Crystal	Space group	Functional	Result
YbGeP2	P3m1, No. 156	PET-OMat-S (machine-learned potential)	cell volume 101.4 Å³; number of formula units Z 1
Au2Zn4GeSi	P-6m2, No. 187	SOGGA	unit cell volume 131.8 Å³; number of formula units Z 1
PbIn2O4	Fd-3m, No. 227	LDA	cell volume (Z = 8) 830.0 Å³
HfB	Cmcm	r²SCAN+rVV10	cell volume V (Z = 4) 102.6 Å³